Computed values

Q: What does r2SCAN meta-GGA give for Ca<sub>2</sub>RhAgC in P4/mmm?
A: The reflectance (λ = 450 nm) is 48 %, the reflectance (λ = 550 nm) is 44 %, the reflectance (λ = 633 nm) is 47 % and the reflectance (λ = 650 nm) is 48 %.